First-principles data

- ordered Zr$_{0.5}$Ti$_{0.5}$O$_{2}$ (I$\bar{4}$m2): r²SCAN+D3(BJ)-ATM lowest optical phonon at the zone centre (negative if imaginary) -145.9 cm⁻¹, mean electronic relative permittivity 5.076, long-wavelength refractive index (mean over directions) 2.253, birefringence (extraordinary less ordinary index) -0.130; vs measured: Zr0.5Ti0.5O2 (Pbcn): refractive index = 2.2 (film, at 500 nm)
- ZrNbCu2Sn4 (Cm), at 16 GPa: PET-OMAD-S (machine-learned potential) volume 17 Å³/atom
- Ca1 Ir1 O6 Pt1 (P312): HSE06 net moment 0.3 μB/atom
- C$_{14}$H$_{14}$Br$_{2}$NbO$_{4}$ (C2/c): r²SCAN+rVV10 net moment 0.0 μB/atom
- Al3 N5 Sr3 (P$\bar{1}$), electrons as charge carriers: r²SCAN+SOC Seebeck coefficient at 900 K (doping 1e+18 per cm³) -514 μV/K, Seebeck coefficient at 900 K (doping 1e+19 per cm³) -320 μV/K, Seebeck coefficient at 900 K (doping 1e+20 per cm³) -151 μV/K, Seebeck coefficient at 900 K (doping 1e+21 per cm³) -60 μV/K
- Al2 Sc3 Zn9 (Immm): r²SCAN absorption of a small sphere in water (400 to 700 nm) 15 μm²/μm³, absorption of a small sphere in water (700 to 1350 nm) 5.1 μm²/μm³
- Ag4 Al5 Ca2 (Immm): r²SCAN states at the Fermi level 0.32 per eV per atom
- LiPdH (P4/mmm): r²SCAN interband ε2 (3 eV) 11, interband ε2 (5 eV) 3.7